First-principles data

Q: What does r2SCAN+U give for brownmillerite-type Ca2MnAlO5?
A: The shear modulus is 65.6 GPa, the Young's modulus is 170 GPa, the Poisson ratio is 0.30, the density is 3.73 g/cm³, the hydrostatic bulk modulus is 138 GPa and the universal anisotropy index is 0.33.

Task: estimate the r2SCAN result for Ba1 Pd2 S3 [#92].
Answer: hole mass (in the ab plane) 1.1 m_e and hole mass (along c) 1.7 m_e

Q: What does r2SCAN give for Ca2PtP [Amm2]?
A: The field gradient Vzz (P) is -4.01 ×10²¹ V/m² and the field gradient's asymmetry (P) is 0.12.

Task: estimate the r2SCAN+rVV10 result for C5H5Cl2Ru [#15].
Answer: band centre from the valence band top (filled shells, Cl 3p) -2.87 eV

Task: estimate the r2SCAN+rVV10 result for the (211) magnesium metaniobate surface [#136].
Answer: surface energy 1.40 J/m²

Q: What does r2SCAN give for Ag5 Ga4 Zn2 [#12]?
A: The unscreened plasma energy of free electrons is 5.83 eV, the least unscreened plasma energy over polarisations is 5.31 eV, the lowest plasmon is 11.88 eV, the plasmonic quality −ε1/ε2 at 633 nm is 0.66, the sunlight absorbed by an opaque piece is 24 % and the daylight through a 10 nm film is 15 %.

Q: What does PBEsol give for a neutral Se vacancy (next to 3 Sb) in a sheet of In1 S1 Sb1 Se2 (35-atom cell) (remark: doubtful)?
A: The electron affinity is 4.61 eV.

Task: estimate the r2SCAN result for R-niobia [#12].
Answer: elastic constant (C44) 53.1 GPa, elastic constant (C55) 53.4 GPa, elastic constant (C66) 25.4 GPa, elastic constant (C15) -0.5 GPa, elastic constant (C25) -5.5 GPa and elastic constant (C35) 4.1 GPa

Q: What does r2SCAN+rVV10 give for As4 Cu1 Mg1 Sn2 [#82]?
A: The resistivity times mean free path along worst axis is 26.7 ×10⁻¹⁶ Ω m².

Task: estimate the LDA result for Hg5ZnSe5Te [Pmm2].
Answer: calculated band gap 0.00 eV

Q: What does AMSET without the carriers' screening of phonons (r2SCAN's bands fitted to HSE06's, with spin-orbit coupling) give for Li1 N3 Zr2 [#63]?
A: The mobility of holes at 600 K by AMSET is 42 cm²/(V s), the peak power factor with holes at 600 K by AMSET is 11.3 μW/(cm K²), the Seebeck coefficient with 10¹⁹ holes per cm³ at 600 K by AMSET is 347 μV/K, the peak figure of merit with holes at 600 K for an assumed lattice is 0.53, the mobility of holes at 600 K by AMSET along the second-best axis is 43 cm²/(V s) and the rate at which polar phonons scatter holes in the pure crystal at 600 K is 80.9 per ps.

Q: What does r2SCAN give for Al6 Eu2 Ge6 Sr1 [#162]?
A: The density of states within about 0.4 eV of the Fermi level is 0.957 states/eV per atom, the spin polarisation near the Fermi level is 90.41 % and the largest spin moment on one atom is 6.480 μB.

Q: What does TM give for ordered Sn0.5Ge0.5S0.5Te0.5 [#6] (-3% uniaxial strain along [010])?
A: The calculated smallest direct gap is 0.852 eV.

Task: estimate the PBEsol result for In3 N7 Sc4 [#71].
Answer: static dielectric constant 42.9

Q: What does HSE06 give for C substituting for O in La1 O12 Sb5 [#166] (site 18h at 0.12 0.88 0.13)?
A: The transition level above valence band (+4/+2) is 1.74 eV, the transition level below conduction band (+4/+2) is 2.96 eV, the transition level above valence band (+2/+1) is 2.33 eV, the transition level below conduction band (+2/+1) is 2.37 eV, the transition level above valence band (-1/-2) is 3.64 eV and the transition level below conduction band (-1/-2) is 1.06 eV.

Q: What does PBEsol give for MgAgAs-type ScAuSn (at 6 GPa) (remark: without LO-TO splitting)?
A: The highest zone-center phonon is 230 cm⁻¹.

Task: estimate the HSE06 result for In3 Lu3 S4 Se2 [#1].
Answer: calculated smallest direct gap 1.411 eV

Task: estimate the revPBE result for Ga4 Ge1 Pb4 S12 [#114].
Answer: formation energy -0.57 eV per atom

Q: What does r2SCAN+rVV10 shifted to the HSE06 gap give for C14H8N2 [#15]?
A: The refractive index at 589 nm (along b) is 1.65, the refractive index at 589 nm (perpendicular to the ab plane) is 2.03 and the refractive index at 589 nm (along a) is 2.21.

Q: What does r2SCAN give for ytterbium orthoniobate [#15] (at 600 K)?
A: The lattice thermal conductivity (a) is 3.1 W/(m K), the lattice thermal conductivity (b) is 2.5 W/(m K) and the lattice thermal conductivity (c) is 3.1 W/(m K).

Q: What does GW (G0W0@r2SCAN) give for the (100) surface of Li2BaGeO4 [I-42m] (5.4 Å film)?
A: The calculated band gap is 5.53 eV.

Q: What does r2SCAN give for MgZnGeO4 [Cm] (on the lattice of MgZnHfO4) (remark: doubtful: a control may not isolate what it is meant to, or may not be quite as described)?
A: The mean distance to the nearest neighbour is 1.934 Å and the mean distance from the Ge site to its 6 nearest neighbours is 2.012 Å.

Task: estimate the r2SCAN+rVV10 result for S1 Si1 Te2 Y4 [#10].
Answer: resistivity times mean free path along worst axis 46.5 ×10⁻¹⁶ Ω m²

Q: What does r2SCAN+rVV10 shifted to the HSE06 gap give for C12H32Cl2MgN4O6 [P-1]?
A: The onset of direct absorption at 1 per μm is 5.94 eV, the calculated onset above band gap is 0.05 eV, the onset of direct absorption at 10 per μm is 6.13 eV, the direct absorption at 589 nm is 0.00 per μm and the efficiency of an ideal solar cell 0.5 μm thick by direct absorption is 0.0 %.

Task: estimate the r2SCAN result for Ir1 Pt1 Ta1 Ti1 [#119].
Answer: states at Fermi level with spin-orbit coupling 0.80 per eV per atom and cohesive energy with spin-orbit coupling 6.72 eV/atom

Task: estimate the r2SCAN result for Nb2RuPd [P4/mmm].
Answer: nearest neighbours (Nb–Ru) 2.72 Å and nearest neighbours (Pd–Pd) 2.89 Å

Q: What does r2SCAN+rVV10 give for KTlPbS2 [C2/m]?
A: The field gradient Vzz (K) is 2.24 ×10²¹ V/m², the field gradient's asymmetry (K) is 0.89, the quadrupole coupling size (K) is 3.27 MHz, the highest NQR line (K) is 1.84 MHz, the field gradient Vzz (Tl) is -43.2 ×10²¹ V/m² and the field gradient's asymmetry (Tl) is 1.

Task: estimate the r2SCAN, harmonic result for Ag1 In1 Te4 Zn2 [#121].
Answer: top of the phonon spectrum by r2SCAN 189 cm⁻¹, lowest phonon among the waves that double the cell (negative if imaginary) by r2SCAN 33 cm⁻¹, ratio of the lowest phonon gap's upper edge to its lower (1 if there is no gap) by r2SCAN 1.06, root-mean-square displacement of In along one axis at 0 K by r2SCAN 0.0429 Å, mean frequency of In's vibrations by r2SCAN 117 cm⁻¹ and mean force constant of In by r2SCAN 116 N/m

Task: estimate the MACE-MPA-0+D3(BJ) (machine-learned potential) result for zirconium(IV) sulfide [#166] (-2% biaxial strain in the (0001) plane).
Answer: energy relative to the unstrained cell 10.13 meV/atom and mean in-plane stress, positive in tension -3.724 GPa

Task: estimate the r2SCAN+rVV10 result for Cu1 S1 Sr1 Te2 Y1 [#63].
Answer: shear modulus 33.6 GPa, Young's modulus 83.3 GPa, Poisson ratio 0.24, density 5.59 g/cm³, hydrostatic bulk modulus 53.2 GPa and universal anisotropy index 0.17

Q: What does r2SCAN+DMFT at 600 K with a fixed double counting, paramagnetic give for Mn2 Mo1 [#194] (double counting: fixed, bands: r2scan, kelvin: 600)?
A: The paramagnet's gap by DMFT is 0.0 eV, the paramagnet's largest lasting local moment along one axis by DMFT is 0.56 μB and the largest instantaneous local moment along one axis by DMFT is 2.12 μB.

Task: estimate the r2SCAN+rVV10 result for a-Zn0.66Hf0.17Sn0.17O1.34 (remark: a learned potential made the glass).
Answer: density 6.797 g/cm³, Young's modulus 123.694 GPa, mean coordination of the cations 4.960, mean bond length 2.034 Å and formation energy -2.071 eV/atom